Within SevenNet-0 (machine-learned potential), SnZnMn (P4/nmm) (remark: not the ground state) is found to have an enthalpy of formation of 0.03 eV per atom.

Within r2SCAN, Ag2Au3In2 (C2/m) is found to have an enthalpy of formation of -0.11 eV per atom.

Within r2SCAN, Rh$_{4}$Fe (C2/m) is found to have an enthalpy of formation of -0.06 eV per atom.

ordered Cs$_{0.5}$Rb$_{0.5}$LiS (P4mm) was studied in r2SCAN, where its enthalpy of formation equals -1.40 eV per atom.

RhNiF$_{6}$ (R-3) was studied in r2SCAN+U, where its enthalpy of formation equals -1.95 eV per atom.

Within r2SCAN+U, Cs$_{2}$MnF$_{4}$ (cesium tetrafluoromanganate(II)) (I4/mmm) is found to have an enthalpy of formation of -3.00 eV per atom.

Cs2Pt3Po4 (Fmmm) was studied in r2SCAN+rVV10, where its enthalpy of formation equals -0.52 eV per atom.

Within PBEsol, CdAlFe$_{6}$ (Pm-3) (1:1 superlattice) is found to have an enthalpy of formation of 0.14 eV per atom.

Within LDA, GaAg$_{2}$Y$_{8}$ (C2/m) (remark: doubtful: it includes the strain energy of another functional's geometry) is found to have an enthalpy of formation of -0.21 eV per atom.

Within r2SCAN, SnSc$_{8}$S$_{4}$ (I4/m) is found to have an enthalpy of formation of -1.36 eV per atom.

Within r2SCAN, Na3Ag(NO3)4 (R32) is found to have an enthalpy of formation of -0.82 eV per atom.

ordered Cs$_{0.5}$K$_{0.5}$C (Pnma) was studied in r2SCAN, where its enthalpy of formation equals 0.14 eV per atom.

CdAg$_{2}$GeS$_{4}$ (Pc) was studied in r2SCAN+rVV10, where its enthalpy of formation equals -0.43 eV per atom.

Within PET-OMat-S (machine-learned potential), Cd4HgS5 (R3m) is found to have an enthalpy of formation of -0.54 eV per atom.

Sn$_{2}$As$_{2}$STe$_{4}$ (P-3m1) was studied in LAK (remark: doubtful: it includes the strain energy of another functional's geometry), where its enthalpy of formation equals 0.00 eV per atom.

Within r2SCAN, Mn5Pt6Al (Cmmm) is found to have an enthalpy of formation of -0.80 eV per atom.